First-principles data

Crystal; Space group; Functional; Result
ytterbium disilicide; P6/mmm, hexagonal; DFT-r2SCAN; "imaginary part of the dielectric constant due to interband transitions at 0.5 eV 62; imaginary part of the dielectric constant due to interband transitions at 0.75 eV 59; imaginary part of the dielectric constant due to interband transitions at 1 eV 58; imaginary part of the dielectric constant due to interband transitions at 1.25 eV 50; imaginary part of the dielectric constant due to interband transitions at 1.5 eV 38; imaginary part of the dielectric constant due to interband transitions at 2 eV 26"
Ba2Cu3AgAs4; P-4m2, tetragonal; DFT-r2SCAN; "imaginary part of the dielectric constant due to interband transitions at 3 eV 12; imaginary part of the dielectric constant due to interband transitions at 5 eV 7.6"
Y2Pt6B; R-3m, rhombohedral; DFT-r2SCAN; "imaginary part of the dielectric constant due to interband transitions at 0.5 eV 68; imaginary part of the dielectric constant due to interband transitions at 0.75 eV 31; imaginary part of the dielectric constant due to interband transitions at 1 eV 19; imaginary part of the dielectric constant due to interband transitions at 1.25 eV 19; imaginary part of the dielectric constant due to interband transitions at 1.5 eV 23; imaginary part of the dielectric constant due to interband transitions at 2 eV 31"
Y2ZnAl; Fm-3m, cubic; DFT-r2SCAN; "imaginary part of the dielectric constant due to interband transitions at 0.5 eV 30; imaginary part of the dielectric constant due to interband transitions at 0.75 eV 6.9; imaginary part of the dielectric constant due to interband transitions at 1 eV 7.1; imaginary part of the dielectric constant due to interband transitions at 1.25 eV 28; imaginary part of the dielectric constant due to interband transitions at 1.5 eV 32; imaginary part of the dielectric constant due to interband transitions at 2 eV 25"
ZrNbGe; P4/nmm, tetragonal; DFT-r2SCAN; "imaginary part of the dielectric constant due to interband transitions at 3 eV 19; imaginary part of the dielectric constant due to interband transitions at 5 eV 8.5"
NiAu5Zn4; P4/mmm; DFT-r2SCAN; "imaginary part of the dielectric constant due to interband transitions at 3 eV 11; imaginary part of the dielectric constant due to interband transitions at 5 eV 4.4"
Y2Pd5Cu5; Pmmm, orthorhombic; DFT-r2SCAN; "imaginary part of the dielectric constant due to interband transitions at 0.5 eV 57; imaginary part of the dielectric constant due to interband transitions at 0.75 eV 43; imaginary part of the dielectric constant due to interband transitions at 1 eV 32; imaginary part of the dielectric constant due to interband transitions at 1.25 eV 34; imaginary part of the dielectric constant due to interband transitions at 1.5 eV 31; imaginary part of the dielectric constant due to interband transitions at 2 eV 22"
Ta6Zn7; R-3m, rhombohedral; DFT-r2SCAN; "imaginary part of the dielectric constant due to interband transitions at 0.5 eV 75; imaginary part of the dielectric constant due to interband transitions at 0.75 eV 53; imaginary part of the dielectric constant due to interband transitions at 1 eV 45; imaginary part of the dielectric constant due to interband transitions at 1.25 eV 35; imaginary part of the dielectric constant due to interband transitions at 1.5 eV 29; imaginary part of the dielectric constant due to interband transitions at 2 eV 23"